Calculated properties

| Compound | Space group | Theory | Wavelength of the dip in R(λ) [nm] | R at the reflectance dip [%] |
|---|---|---|---|---|
| La₂PdAl₄Ge₂ | I4/mmm, tetragonal | DFT (r2SCAN) | 570 | 42 |
| EuNi₂As₂ | I4/mmm, tetragonal | DFT (r2SCAN) | 440 | 29 |